Computed values

[r2SCAN meta-GGA] Ca2Ru2O7 (Fd-3m): magnetic moment per atom = 0.0 μB per atom
[r2SCAN meta-GGA] Ca2PF (Pmmn, orthorhombic): B/G ratio = 1.71, longitudinal sound velocity vL = 6.45 km/s, shear wave velocity = 3.70 km/s, mean sound speed = 4.11 km/s, Debye temperature θD = 442 K, lower limit of lattice thermal conductivity = 1.0 W m-1 K-1
[HISS] NiCr5Nb6 (Immm, orthorhombic), lattice fixed to that of Nb6Mo5Ni: density of states within about 0.4 eV of the Fermi energy = 0.640 states/eV per atom
[r2SCAN meta-GGA] Y2Mn2C3 (C2/m): imaginary part of the interband dielectric function at 3 eV = 12, imaginary part of the interband dielectric function at 5 eV = 9.1
[WC] orthorhombic SnAg3, (100) face, 9.6 Å thick film: density of states within about 0.2 eV of the Fermi energy = 0.271 states/eV per atom
[r2SCAN+D4] NaCsPH (P3m1, trigonal): lowest zone-center optical phonon frequency (negative if imaginary) = 85.24 cm-1, direction-averaged optical dielectric constant = 4.206, polarization-averaged long-wavelength refractive index = 2.051
[revTPSS] CeSi (Pnma): ΔHf = -0.7 eV per atom
[r2SCAN meta-GGA] chalcopyrite AlAgSe2 (I-42d, tetragonal), (110) face, top layer Se, then AgAl: displacement of surface selenium atoms away from the middle of the slab = 0.40 Å
[r2SCAN meta-GGA] RhTiSrP2 (I-4m2, tetragonal): dip position in the reflection spectrum = 660 nm, reflectivity at the dip = 33 %
[r2SCAN+U] Ni3Na2O5 (C2/m, monoclinic) (remark: the magnetic order is undecided): highest magnetic moment on any atom = 1.51 μ_B, net magnetization = 0.00 T, modulus of the electron spin polarization P(EF) = 0.00 %, ferromagnetic stabilization energy relative to the lowest competing magnetic order = -18 meV per magnetic atom
[r2SCAN meta-GGA] MgZn2-type Ni2U: magnetic moment per atom = 0.0 μB per atom [measured: saturation moment per atom 0.04 μB (MgZn2 type, 4.2 K)]
[r2SCAN+rVV10] CrPSe3S (C2/m, monoclinic): distance between the nearest phosphorus and sulfur atoms = 2.09 Å, distance between the nearest phosphorus and selenium atoms = 2.18 Å, distance between the nearest chromium and sulfur atoms = 2.44 Å
[r2SCAN+rVV10 shifted to the HSE06 gap] UY2K3S6 (C2/m, monoclinic): refractive index in the long-wavelength limit = 2.41, high-frequency dielectric constant ε∞ = 5.79, refractive index n (λ = 589 nm) = 2.00, long-wavelength Δn = 0.364, refractive-index anisotropy at 589 nm = 0.131, direct absorption onset at α = 1 μm⁻¹ = 1.04 eV
[r2SCAN meta-GGA] Zr9S2 (I4_1/amd, tetragonal), (101) face, top layer Zr, then Zr and 3 Zr: workfunction = 3.4 eV
[r2SCAN meta-GGA] Ca8P5Br (I-4): energy separation ΔE to the next valence band = 0.00 eV
[r2SCAN+rVV10] Bi2Te3 (P-3m1, trigonal): energy separation ΔE to the next valence band = 0.30 eV